According to r2SCAN+rVV10, P6/mmm TaB2(0001) on I-42m Cu2WS4(001) (remark: this method failed a lab check: work of separation) has a work of separation W_sep of 2.30 J/m².

At the r2SCAN+rVV10 level, trigonal Si3N4(10-10) on a monoclinic Ba3P14(10-1) substrate shows a work of separation W_sep of 1.09 J/m², a shortest interatomic distance across the interface of 1.70 Å and an interfacial dipole energy of 1.42 eV.

According to r2SCAN+rVV10, cubic TiN(100) on a rhombohedral RbHoS2(10-14) substrate (remark: this method failed a lab check: work of separation) has a work of separation W_sep of 0.730 J/m².

According to r2SCAN+rVV10, δ-Ni2Si(100) on a hexagonal Cd(0001) substrate has a work of separation W_sep of 2.29 J/m², a shortest interatomic distance across the interface of 2.55 Å and a contact potential difference Φ(Ni2Si) − Φ(Cd) of 0.765 eV.

At the r2SCAN+rVV10 level, Sn(100) deposited on CrB-type TaB(101) shows a work of separation W_sep of 2.33 J/m², a work of adhesion (capped at twice the metal surface energy) of 1.19 J/m², a Young contact angle θ_Y of 0 deg and an interfacial distance of 1.86 Å.

At the r2SCAN+rVV10 level, R-3c LaAlO3(0001) on P212121 BaSiO3(001) shows a work of separation W_sep of 1.01 J/m², a shortest interatomic distance across the interface of 2.44 Å and an interfacial dipole energy of 0.521 eV.

According to r2SCAN+rVV10, fcc Pd(111) on a tetragonal SnO2(110) substrate, fit 3 (remark: this method failed a lab check: work of separation) has a work of separation W_sep of 1.68 J/m².

At the r2SCAN+rVV10 level, hexagonal Zr(0001) on a rhombohedral Ga2O3(0001) substrate (remark: this method failed a lab check: work of separation) shows a work of separation W_sep of 3.25 J/m².

According to r2SCAN+rVV10, δ-Ni2Si(101) on a rhombohedral Bi2Te2Se(0001) substrate (remark: this method failed a lab check: work of separation) has a work of separation W_sep of 1.01 J/m².

At the r2SCAN+rVV10 level, tetragonal SrS2(112) on a hexagonal SrAgP(10-12) substrate shows a work of separation W_sep of 1.23 J/m², a shortest interatomic distance across the interface of 2.85 Å and an interfacial dipole energy of -0.28 eV.

According to r2SCAN+rVV10, Fm-3m BaS(100) on Fm-3m ZrO2(111) has a work of separation W_sep of 0.631 J/m², a shortest interatomic distance across the interface of 2.66 Å and an interfacial dipole energy of -1.40 eV.

According to r2SCAN+rVV10, cubic Ge(110) on a tetragonal Pb2ZrTiO6(110) [perovskite (100)] substrate, fit 3 has a work of separation W_sep of 0.842 J/m², a shortest interatomic distance across the interface of 1.84 Å and an interfacial dipole energy of 1.36 eV.

At the r2SCAN+rVV10 level, Pt(001) deposited on β-YF3-type YF3(010) (remark: this method failed a lab check: a work of adhesion's change between two substrates) shows a work of separation W_sep of 0.45 J/m², a work of adhesion (capped at twice the metal surface energy) of 0.45 J/m² and a Young contact angle θ_Y of 145 deg.

At the r2SCAN+rVV10 level, I4/mcm W5Si3(100) on Fm-3m CaSe(100) (remark: this method failed a lab check: work of separation) shows a work of separation W_sep of 1.29 J/m².

At the r2SCAN+rVV10 level, orthorhombic MoO3(100) on an orthorhombic Sr3P4(010) substrate shows a work of separation W_sep of 1.13 J/m², a shortest interatomic distance across the interface of 2.40 Å and an interfacial dipole energy of 3.61 eV.

According to r2SCAN+rVV10, cubic ThN(100) on an AlB2-type YSi2(10-10) substrate has a work of separation W_sep of 2.08 J/m², a shortest interatomic distance across the interface of 1.83 Å and a contact potential difference Φ(ThN) − Φ(YSi2) of -2.15 eV.

According to r2SCAN+rVV10, cubic CuI(100) on an α-CdP2(100) substrate has a work of separation W_sep of 0.505 J/m², a shortest interatomic distance across the interface of 2.19 Å and an interfacial dipole energy of 0.848 eV.

According to r2SCAN+rVV10, cubic YH2(111) on a monazite-type LaVO4(010) substrate (remark: this method failed a lab check: work of separation) has a work of separation W_sep of 1.05 J/m².

At the r2SCAN+rVV10 level, hexagonal Mg(0001) on an orthorhombic BaSiN2(010) substrate (remark: this method failed a lab check: work of separation) shows a work of separation W_sep of 0.396 J/m².

According to r2SCAN+rVV10, Ru(0001) deposited on SnO2-terminated cubic perovskite-type BaSnO3(001) (remark: this method failed a lab check: a work of adhesion's change between two substrates) has a work of separation W_sep of 2.03 J/m², a work of adhesion (capped at twice the metal surface energy) of 2.03 J/m² and a Young contact angle θ_Y of 112 deg.

At the r2SCAN+rVV10 level, hexagonal Ru(0001) on a cubic BaMoO3(111) substrate shows a work of separation W_sep of 3.41 J/m², a shortest interatomic distance across the interface of 2.36 Å and a contact potential difference Φ(Ru) − Φ(BaMoO3) of 1.09 eV.

At the r2SCAN+rVV10 level, Pnma LaInO3(110) on Pbcm CaNb2O4(010) shows a work of separation W_sep of 1.65 J/m², a shortest interatomic distance across the interface of 2.21 Å and an interfacial dipole energy of 0.82 eV.

At the r2SCAN+rVV10 level, MAX-phase Ti2AlN(0001) on a paraelectric BaAl2O4(0001) substrate (remark: this method failed a lab check: work of separation) shows a work of separation W_sep of 2.35 J/m².

At the r2SCAN+rVV10 level, cubic CaF2(111) on a rhombohedral Sb2Te3(0001) substrate, fit 2 shows a work of separation W_sep of 0.210 J/m², a shortest interatomic distance across the interface of 3.18 Å and an interfacial dipole energy of -0.0220 eV.

At the r2SCAN+rVV10 level, orthorhombic Sr2PdO3(101) on a hexagonal WSe2(0001) substrate shows a work of separation W_sep of 0.47 J/m², a shortest interatomic distance across the interface of 3.07 Å and an interfacial dipole energy of -1.69 eV.

At the r2SCAN+rVV10 level, Fm-3m GeTe(111) on R3m Sb2TeSe2(0001) shows a work of separation W_sep of 0.461 J/m² and a shortest interatomic distance across the interface of 3.21 Å.

At the r2SCAN+rVV10 level, C49 ZrSi2(010) on a cubic PbSe(110) substrate (remark: this method failed a lab check: work of separation) shows a work of separation W_sep of 1.69 J/m².

At the r2SCAN+rVV10 level, tetragonal NbP(101) on an orthorhombic Ta3N5(001) substrate (remark: this method failed a lab check: work of separation) shows a work of separation W_sep of 2.14 J/m².

At the r2SCAN+rVV10 level, tetragonal InPS4(100) on an orthorhombic GeSe(100) substrate shows a work of separation W_sep of 0.18 J/m², a shortest interatomic distance across the interface of 3.28 Å and an interfacial dipole energy of -0.01 eV.

According to r2SCAN+rVV10, Pm-3m BaNbO3(100) on Pnma IrSi(011) has a work of separation W_sep of 2.33 J/m², a shortest interatomic distance across the interface of 1.70 Å and a contact potential difference Φ(BaNbO3) − Φ(IrSi) of -2.49 eV.

At the r2SCAN+rVV10 level, Pm-3m ScAl3(100) on P4/nmm Bi2OS2(001) (remark: this method failed a lab check: work of separation) shows a work of separation W_sep of 1.40 J/m².

According to r2SCAN+rVV10, trigonal Ti6O(0001) on a rhombohedral InF3(0001) substrate (remark: this method failed a lab check: work of separation) has a work of separation W_sep of 5.32 J/m².